Computed values

WC run on InPS2Se2 (space group C2) finished: conventional cell volume = 305.0 Å³, number of formula units Z = 2, volume per atom = 25.42 Å³